| compound | symmetry | system | method | isochoric heat capacity [MJ/(m³ K)] |
|---|---|---|---|---|
| monoclinic NbP4O12 | C2/c, monoclinic | for T = 600 K | r2SCAN | 2.64 |
| SrCoN3 | C2/m | at 300 K | r2SCAN | 1.89 |